{"compound": "GeNb2Te4", "space_group": "P-1", "method": "r2SCAN+rVV10", "unit cell volume (14 atoms) [Å³]": 370.2}